[DFT-r2SCAN] TiNi6Si (space group P4/mmm): enthalpy of formation = -0.43 eV atom⁻¹